Within r2SCAN, Rb$_4$HCl$_3$ (Pm$\bar{3}$m) is found to have a unit cell volume (8 atoms) of 279.8 Å³.
Ag$_2$Fe$_4$Se$_2$S$_5$ (C2) was studied in r2SCAN, where its unit cell volume equals 576.4 Å³, its number of formula units Z equals 2 and its volume per atom equals 22.17 Å³.
Within r²SCAN+rVV10, K$_2$Ti$_4$O$_9$ (C2/m) is found to have a unit cell volume (60 atoms) of 784.8 Å³ and a volume per atom of 13.08 Å³.
Within PBEsol, TaNbAsP (Imm2) is found to have a unit cell volume of 130.5 Å³ and a number of formula units Z of 2.
Within HSE06, Nb$_2$MoAu (Fm$\bar{3}$m) is found to have a unit cell volume of 273.6 Å³ and a number of atoms in the cell of 16.
ZrIr$_2$Co (C2/m) was studied in BEEF-vdW, where its unit cell volume equals 120.1 Å³ and its number of formula units Z equals 2.
TaPSe (Immm) was studied in PBEsol, where its unit cell volume (Z = 4) equals 203.7 Å³.
BaNb$_2$O$_6$ (P$\bar{3}$1m) was studied in r2SCAN, where its unit cell volume (9 atoms) equals 140.6 Å³.
cubic CaTiO$_3$ (Pm$\bar{3}$m) was studied in PBE, where its unit cell volume (5 atoms) equals 58.91 Å³ and its volume per atom equals 11.78 Å³.
Zn$_2$SbNi$_3$O$_8$ (R$\bar{3}$m) was studied in r2SCAN (remark: not the ground state), where its unit cell volume (hexagonal axes, 42 atoms) equals 447.5 Å³ and its volume per atom equals 10.65 Å³.
Zr$_8$CuNiGa$_2$ (P422) was studied in LDA, where its unit cell volume (12 atoms) equals 220.8 Å³ and its volume per atom equals 18.40 Å³.
Within r2SCAN, K2Na2BaSb2 (R-3m) is found to have a unit cell volume (hexagonal axes, 21 atoms) of 753.7 Å³.
AgNCO (P2$_1$/m) was studied in SevenNet-l3i5+D3(BJ) (machine-learned potential), where its unit cell volume equals 114.8 Å³ and its number of atoms in the cell equals 8.
Within PBEsol, LuAgCuZn3 (Amm2) is found to have a unit cell volume (12 atoms) of 192.8 Å³ and a volume per atom of 16.07 Å³.
In$_2$AlAs$_3$ (P6$_3$mc) was studied in HSE06, where its unit cell volume (Z = 2) equals 318.5 Å³.
Within HISS, Ta2Ni2Sn (Cmmm) is found to have a unit cell volume (Z = 2) of 152.1 Å³.
Within r²SCAN+rVV10, MoSBr (F$\bar{4}$3m) is found to have a unit cell volume (48 atoms) of 986.4 Å³.
Within LDA, Li$_2$Ba$_2$SbBi (P$\bar{6}$m2) is found to have a unit cell volume (6 atoms) of 182.7 Å³ and a volume per atom of 30.45 Å³.
AlCu (P4/nmm) was studied in PBEsol, where its unit cell volume equals 53.03 Å³ and its number of atoms in the cell equals 4.
AlO (P41212) was studied in MACE-MPA-0+D3(BJ) (machine-learned potential), where its unit cell volume equals 241.3 Å³ and its number of formula units Z equals 8.
Within PBEsol, InCuO (P2$_1$/m) is found to have a unit cell volume of 200.0 Å³ and a number of atoms in the cell of 12.
Ni$_4$Mn$_5$O$_{14}$ (P$\bar{1}$) was studied in r²SCAN+U, where its unit cell volume (Z = 1) equals 222.4 Å³.
CaAl$_2$ThO$_6$ (Pmn2$_1$) was studied in r2SCAN, where its unit cell volume (20 atoms) equals 209.8 Å³.
Sr$_2$Ag$_3$AlGe$_4$ (P$\bar{4}$m2) was studied in r2SCAN, where its unit cell volume equals 214.4 Å³ and its number of formula units Z equals 1.
Within PET-OMat-S (machine-learned potential), TaMoRu2Co2 (Imm2) is found to have a unit cell volume (Z = 2) of 165.8 Å³ and a volume per atom of 13.82 Å³.
Within r2SCAN, W$_4$Mo$_3$ (R3m) is found to have a unit cell volume (hexagonal axes) of 331.6 Å³ and a number of formula units Z of 3.
Within HSEsol, Ag$_{32}$Zr$_8$OSe$_{31}$ (Cm) is found to have a unit cell volume (144 atoms) of 3613 Å³.
RbMnH$_3$ (Pm$\bar{3}$m) was studied in SevenNet-0 (machine-learned potential), where its unit cell volume (5 atoms) equals 63.46 Å³.
Within PBEsol, zinc-blende SiGe is found to have a unit cell volume of 169.9 Å³, a number of formula units Z of 4 and a volume per atom of 21.23 Å³.
Within HSE06, La$_5$ScIn$_2$N$_2$ (I4/mmm) is found to have a unit cell volume of 509.0 Å³ and a number of formula units Z of 2.
Sc$_5$Ag$_4$In (P4/mmm) was studied in mBEEF, where its unit cell volume (Z = 1) equals 206.4 Å³ and its volume per atom equals 20.64 Å³.
ordered Si$_{1.5}$Ge$_{1.5}$N$_4$ (Pm) was studied in PBEsol, where its unit cell volume equals 159.5 Å³ and its number of atoms in the cell equals 14.